Simulation summary

With PET-OMat-S (machine-learned potential), we obtain for Hf2O (Pnnm) a unit cell volume (Z = 2) of 91.86 Å³. Calculations on In6O (R-3m) with DFT-PBEsol yield a unit cell volume (hexagonal axes) of 1278 Å³ and a number of formula units Z of 6. Calculations on marcasite iron ditelluride with DFT (r2SCAN) yield a volume of the conventional unit cell of 127.1 Å³ and a number of formula units Z of 2. With DFT (r2SCAN), we obtain for ZnO (zinc monoxide) a volume of the unit cell (4 atoms) of 47.51 Å³. With DFT-PBEsol, we obtain for CdHgSe2 (R3m) a unit-cell volume (hexagonal axes) of 342.4 Å³ and a number of formula units Z of 3. With BLYP, we obtain for Ag2MoI4O14 (C2/c) a unit cell volume of 1451 Å³ and a number of atoms in the cell of 84. Calculations on CuNb3O8 (P21/c) with BLYP yield a unit cell volume (48 atoms) of 597.6 Å³. With DFT (r2SCAN), we obtain for CaFeCuC (P4/nmm) a unit-cell volume (8 atoms) of 116.2 Å³ and a volume per atom of 14.52 Å³. With rev-vdW-DF2, we obtain for SrGe2IBr5 (Cm) a unit cell volume (18 atoms) of 599.2 Å³ and a volume per atom of 33.29 Å³. With DFT-PBE, we obtain for Ni2SiP2 (P42/nmc) a cell volume V of 148.0 Å³ and a number of formula units Z of 2. With HSEsol, we obtain for La2SbH3 (C2/m) a volume of the conventional unit cell of 435.1 Å³ and a number of atoms in the cell of 24. With PET-MAD-S 1.6 (machine-learned potential), we obtain for Mg3SbAsP4 (P-43m) a volume of the conventional unit cell of 213.0 Å³ and a number of formula units Z of 1. With DFT (LDA), we obtain for chalcopyrite ZnGeP2 (I-42d) a unit cell volume (Z = 4) of 307.3 Å³ and a volume per atom of 19.21 Å³. Calculations on AgCu2Ni (F-43m) with DFT (LDA) yield a conventional cell volume of 194.9 Å³, a number of formula units Z of 4 and a volume per atom of 12.18 Å³. Calculations on B4P2AsSb (P-4m2) with optB86b-vdW yield a unit cell volume (8 atoms) of 109.9 Å³. Calculations on Sn3C2Ge (Imm2) with DFT-PBEsol yield a unit-cell volume of 232.1 Å³ and a number of formula units Z of 2. With DFT (r2SCAN), we obtain for Sc2CuB6 (Pbam) a cell volume V of 338.4 Å³, a number of formula units Z of 4 and a volume per atom of 9.400 Å³. With r2SCAN0, we obtain for K3YCl6 (Fm-3m) a volume of the unit cell of 1360 Å³ and a number of atoms in the cell of 40. With DFT (r2SCAN), we obtain for Y5SbP4 (Immm) a cell volume V of 486.0 Å³ and a number of formula units Z of 2. With DFT (r2SCAN), we obtain for LiLuSe2 (R-3m) a volume of the conventional unit cell (hexagonal axes, 12 atoms) of 265.9 Å³ and a volume per atom of 22.16 Å³. Calculations on chalcopyrite GaAlN2 with DFT-PBEsol yield a unit-cell volume of 174.9 Å³ and a number of formula units Z of 4. Calculations on ZnNi2O4 (I41/amd) with r2SCAN+U yield a unit-cell volume (Z = 4) of 276.1 Å³ and a volume per atom of 9.860 Å³. Calculations on Sn4HgSeTe4 (R3m) with HSE12 yield a cell volume (hexagonal axes) of 940.9 Å³, a number of formula units Z of 3 and a volume per atom of 31.36 Å³. Calculations on CuHg2AlTeS3 (P1) with BEEF-vdW yield a cell volume of 202.8 Å³, a number of atoms in the cell of 8 and a volume per atom of 25.35 Å³.